Computed values

We ran PBEsol on WC-type VN and found that its mean linear thermal expansion coefficient at 300 K is 4.516 10⁻⁶/K, its mean Grüneisen parameter at 300 K is 1.506, its heat capacity at constant pressure at 300 K is 32.84 J/(mol K) and its entropy at 298.15 K is 20.66 J/(mol K). When VN (Fm-3m) is measured, the heat capacity is 9.08 cal/(mol K) (298.15 K, low-temperature calorimetry) and the standard entropy is 37.24 J/(mol K) (298 K). When VN (fcc, Fm-3m) is measured, the linear thermal expansion coefficient is 8.1 10⁻⁶/K.

We ran PBEsol on tetragonal SiS2 and found that its mean linear thermal expansion coefficient at 300 K is 10.02 10⁻⁶/K, its mean Grüneisen parameter at 300 K is 0.492, its heat capacity at constant pressure at 300 K is 61.68 J/(mol K) and its entropy at 298.15 K is 71.52 J/(mol K). Experimentally, SiS2 (Ibam) has a heat capacity of 77.5 J/(mol K) (298 K) and a standard entropy of 80.33 J/(mol K) (298 K).